Computed values

HSE06, on the structure from r²SCAN+rVV10, of the electrons alone, at long wavelengths gives RbSn2Cl5 (I4/mcm) an optical birefringence from the HSE06 hybrid functional of 0.239 and a n (HSE06) of 1.956. HSE06, on the structure from r²SCAN, of the electrons alone, at long wavelengths predicts that cubic cadmium peroxide (Pa-3) has an optical birefringence from the HSE06 hybrid functional of 0.000 and a n (HSE06) of 1.871.